{"compound": "F6KTeTl", "space_group": "P-31c", "method": "r2SCAN", "average volume of potassium atoms by Bader partitioning [Å³]": 20.7, "average volume of thallium atoms by Bader partitioning [Å³]": 33.5, "average volume of tellurium atoms by Bader partitioning [Å³]": 13.5, "average volume of fluorine atoms by Bader partitioning [Å³]": 18.5}
{"compound": "Au2Os2Th5", "space_group": "Cmce", "method": "r2SCAN", "average volume of thorium atoms by Bader partitioning [Å³]": 23.6, "average volume of osmium atoms by Bader partitioning [Å³]": 26.8, "average volume of gold atoms by Bader partitioning [Å³]": 32.3}
{"compound": "CaI5RbZn", "space_group": "C2/c", "method": "r2SCAN+rVV10", "average volume of rubidium atoms by Bader partitioning [Å³]": 31.0, "average volume of calcium atoms by Bader partitioning [Å³]": 14.7, "average volume of zinc atoms by Bader partitioning [Å³]": 15.6, "average volume of iodine atoms by Bader partitioning [Å³]": 54.4}
{"compound": "Au7Cu2Pd2", "space_group": "Immm", "method": "r2SCAN", "average volume of palladium atoms by Bader partitioning [Å³]": 15.1, "average volume of copper atoms by Bader partitioning [Å³]": 11.1, "average volume of gold atoms by Bader partitioning [Å³]": 18.7}
{"compound": "Mn2RaSb2", "space_group": "I4/mmm", "method": "r2SCAN+rVV10", "average volume of radium atoms by Bader partitioning [Å³]": 32.8, "average volume of manganese atoms by Bader partitioning [Å³]": 16.2, "average volume of antimony atoms by Bader partitioning [Å³]": 39.0}
{"compound": "Fe3InO12Sr4", "space_group": "Im-3m", "method": "r2SCAN+U", "average volume of strontium atoms by Bader partitioning [Å³]": 15.6, "average volume of iron atoms by Bader partitioning [Å³]": 6.6, "average volume of indium atoms by Bader partitioning [Å³]": 10.1, "average volume of oxygen atoms by Bader partitioning [Å³]": 12.2}
{"compound": "skutterudite Ir2S3Sn3", "method": "r2SCAN", "average volume of tin atoms by Bader partitioning [Å³]": 20.0, "average volume of iridium atoms by Bader partitioning [Å³]": 20.8, "average volume of sulfur atoms by Bader partitioning [Å³]": 21.6}
{"compound": "K2CaPbBr6", "space_group": "P21/c", "method": "r2SCAN+rVV10", "average volume of potassium atoms by Bader partitioning [Å³]": 22.0, "average volume of calcium atoms by Bader partitioning [Å³]": 13.7, "average volume of lead atoms by Bader partitioning [Å³]": 24.9, "average volume of bromine atoms by Bader partitioning [Å³]": 42.3}
{"compound": "ClFe3O8Pb4", "space_group": "P4/mmm", "method": "r2SCAN+U", "average volume of lead atoms by Bader partitioning [Å³]": 20.9, "average volume of iron atoms by Bader partitioning [Å³]": 8.1, "average volume of oxygen atoms by Bader partitioning [Å³]": 12.6, "average volume of chlorine atoms by Bader partitioning [Å³]": 28.2}
{"compound": "BaN3Re", "space_group": "C2/c", "method": "r2SCAN", "average volume of barium atoms by Bader partitioning [Å³]": 25.2, "average volume of rhenium atoms by Bader partitioning [Å³]": 13.8, "average volume of nitrogen atoms by Bader partitioning [Å³]": 18.4}
{"compound": "Al3PtSc4", "space_group": "P4/mmm", "method": "r2SCAN", "average volume of scandium atoms by Bader partitioning [Å³]": 11.9, "average volume of platinum atoms by Bader partitioning [Å³]": 27.7, "average volume of aluminum atoms by Bader partitioning [Å³]": 25.1}
{"compound": "ZrW5Mo6", "space_group": "Immm", "method": "r2SCAN", "average volume of zirconium atoms by Bader partitioning [Å³]": 12.8, "average volume of tungsten atoms by Bader partitioning [Å³]": 17.1, "average volume of molybdenum atoms by Bader partitioning [Å³]": 15.9}
{"compound": "LaVO4", "space_group": "P21/c", "method": "r2SCAN", "average volume of lanthanum atoms by Bader partitioning [Å³]": 17.9, "average volume of vanadium atoms by Bader partitioning [Å³]": 7.4, "average volume of oxygen atoms by Bader partitioning [Å³]": 14.6}
{"compound": "LaPd3Al2", "space_group": "P6/mmm", "method": "r2SCAN", "average volume of lanthanum atoms by Bader partitioning [Å³]": 22.1, "average volume of palladium atoms by Bader partitioning [Å³]": 23.6, "average volume of aluminum atoms by Bader partitioning [Å³]": 8.4}
{"compound": "GaIn2Sr", "space_group": "Amm2", "method": "r2SCAN", "average volume of strontium atoms by Bader partitioning [Å³]": 20.6, "average volume of indium atoms by Bader partitioning [Å³]": 29.7, "average volume of gallium atoms by Bader partitioning [Å³]": 26.5}
{"compound": "Cl6LiPbY", "space_group": "P-31c", "method": "r2SCAN+rVV10", "average volume of lithium atoms by Bader partitioning [Å³]": 3.6, "average volume of lead atoms by Bader partitioning [Å³]": 24.2, "average volume of yttrium atoms by Bader partitioning [Å³]": 13.9, "average volume of chlorine atoms by Bader partitioning [Å³]": 32.5}
{"compound": "Tb3InS6", "space_group": "Pnnm", "method": "r2SCAN", "average volume of terbium atoms by Bader partitioning [Å³]": 15.9, "average volume of indium atoms by Bader partitioning [Å³]": 14.7, "average volume of sulfur atoms by Bader partitioning [Å³]": 25.4}
{"compound": "B6Ni21V2", "space_group": "Fm-3m", "method": "r2SCAN", "average volume of vanadium atoms by Bader partitioning [Å³]": 9.8, "average volume of nickel atoms by Bader partitioning [Å³]": 10.2, "average volume of boron atoms by Bader partitioning [Å³]": 7.0}
{"compound": "C22H24O8", "space_group": "P-1", "method": "r2SCAN+rVV10", "average volume of carbon atoms by Bader partitioning [Å³]": 8.9, "average volume of hydrogen atoms by Bader partitioning [Å³]": 5.9, "average volume of oxygen atoms by Bader partitioning [Å³]": 15.6}
{"compound": "Bi2Ca3In3Sn", "space_group": "P-62m", "method": "r2SCAN+rVV10", "average volume of calcium atoms by Bader partitioning [Å³]": 16.4, "average volume of indium atoms by Bader partitioning [Å³]": 31.7, "average volume of tin atoms by Bader partitioning [Å³]": 32.1, "average volume of bismuth atoms by Bader partitioning [Å³]": 45.4}
{"compound": "Cu3MnZn4", "space_group": "Pmma", "method": "r2SCAN", "average volume of manganese atoms by Bader partitioning [Å³]": 12.2, "average volume of copper atoms by Bader partitioning [Å³]": 13.0, "average volume of zinc atoms by Bader partitioning [Å³]": 12.9}
{"compound": "C5H4Br2S4", "space_group": "P2_1/c", "method": "r2SCAN+rVV10", "average volume of carbon atoms by Bader partitioning [Å³]": 9.9, "average volume of hydrogen atoms by Bader partitioning [Å³]": 6.1, "average volume of sulfur atoms by Bader partitioning [Å³]": 25.3, "average volume of bromine atoms by Bader partitioning [Å³]": 35.2}
{"compound": "Cu2Ga2SeS3", "space_group": "C2", "method": "r2SCAN", "average volume of copper atoms by Bader partitioning [Å³]": 14.1, "average volume of gallium atoms by Bader partitioning [Å³]": 13.0, "average volume of selenium atoms by Bader partitioning [Å³]": 27.7, "average volume of sulfur atoms by Bader partitioning [Å³]": 24.3}
{"compound": "ClF6Np2", "space_group": "Immm", "method": "r2SCAN+U", "average volume of neptunium atoms by Bader partitioning [Å³]": 16.6, "average volume of chlorine atoms by Bader partitioning [Å³]": 28.2, "average volume of fluorine atoms by Bader partitioning [Å³]": 13.1}
{"compound": "Al3Zn4", "space_group": "C2/m", "method": "r2SCAN", "average volume of zinc atoms by Bader partitioning [Å³]": 17.1, "average volume of aluminum atoms by Bader partitioning [Å³]": 14.2}
{"compound": "Ho3NdS6", "space_group": "P2_1/m", "method": "r2SCAN", "average volume of neodymium atoms by Bader partitioning [Å³]": 18.8, "average volume of holmium atoms by Bader partitioning [Å³]": 15.2, "average volume of sulfur atoms by Bader partitioning [Å³]": 28.3}
{"compound": "Ba3LaTe6Y2", "space_group": "C2/m", "method": "r2SCAN+rVV10", "average volume of barium atoms by Bader partitioning [Å³]": 29.2, "average volume of lanthanum atoms by Bader partitioning [Å³]": 24.9, "average volume of yttrium atoms by Bader partitioning [Å³]": 17.8, "average volume of tellurium atoms by Bader partitioning [Å³]": 46.8}
{"compound": "Hg2Rb2STe2", "space_group": "C2/m", "method": "r2SCAN+rVV10", "average volume of rubidium atoms by Bader partitioning [Å³]": 29.8, "average volume of mercury atoms by Bader partitioning [Å³]": 28.2, "average volume of tellurium atoms by Bader partitioning [Å³]": 47.4, "average volume of sulfur atoms by Bader partitioning [Å³]": 31.8}
{"compound": "Mn5(SO4)(OH)8", "space_group": "P-1", "method": "r2SCAN+U", "average volume of manganese atoms by Bader partitioning [Å³]": 10.4, "average volume of hydrogen atoms by Bader partitioning [Å³]": 2.5, "average volume of sulfur atoms by Bader partitioning [Å³]": 3.6, "average volume of oxygen atoms by Bader partitioning [Å³]": 15.2}
{"compound": "AmLa3O7", "space_group": "Cmcm", "method": "r2SCAN", "average volume of lanthanum atoms by Bader partitioning [Å³]": 18.8, "average volume of americium atoms by Bader partitioning [Å³]": 15.1, "average volume of oxygen atoms by Bader partitioning [Å³]": 15.0}
{"compound": "NPdV2", "space_group": "R3m", "method": "r2SCAN", "average volume of vanadium atoms by Bader partitioning [Å³]": 9.3, "average volume of palladium atoms by Bader partitioning [Å³]": 18.0, "average volume of nitrogen atoms by Bader partitioning [Å³]": 9.3}
{"compound": "Ag2BaP2", "space_group": "I4/mmm", "method": "r2SCAN", "average volume of barium atoms by Bader partitioning [Å³]": 24.5, "average volume of silver atoms by Bader partitioning [Å³]": 19.5, "average volume of phosphorus atoms by Bader partitioning [Å³]": 21.7}